Simulation summary

In3AsSe6 [P-1, no. 2], tin atom occupying an indium lattice site, 2i, frac. coords. 0.04 0.17 0.12, growth conditions minimizing the defect's E_form by r2SCAN+rVV10 with HSE06 band edges -> defect formation energy of the +1 charge state for EF at the valence band edge -0.42 eV, defect formation energy of the -1 charge state for EF at the valence band edge 1.52 eV
trigonal K2GeF6 by r2SCAN -> constant-volume specific heat (Cv, 298 K) 0.711 kJ/(kg K)
MgIn4Ga [C2/m, no. 12] by r2SCAN -> optical reflectivity R at 450 nm 90 %, optical reflectivity R at 550 nm 89 %, optical reflectivity R at 633 nm 90 %, optical reflectivity R at 650 nm 90 %
Li2Mg6Au [P-3m1, no. 164] by r2SCAN -> mean Bader charge on lithium atoms 0.84 e, mean Bader charge on gold atoms -3.97 e
Mg3Ir2PdIn3 [P-62m] by r2SCAN -> 400–700 nm absorption cross section per volume of a sphere in water in the small-particle limit 21 μm²/μm³, 700–1350 nm absorption cross section per volume of a sphere in water in the small-particle limit 3.8 μm²/μm³
MgYCu4 [F-43m, no. 216] by r2SCAN -> wavenumber of the lowest-lying optical phonon at the Brillouin zone centre (negative if imaginary) 127.1 cm⁻¹
ZrCuAl [Imma, no. 74] by r2SCAN -> Zr 4d partial density of states at the Fermi level per eV per Zr atom 0.88, Cu 3d partial density of states at the Fermi level per eV per Cu atom 0.14, Al 3p partial density of states at the Fermi level per eV per Al atom 0.29
I41/amd ZrSiO4(100) on P63/mmc InGaO3(0001) by r2SCAN+rVV10 with HSE06 band edges -> valence-band offset (ZrSiO4 minus InGaO3) 0.28 eV, conduction-band offset (ZrSiO4 minus InGaO3) 3.47 eV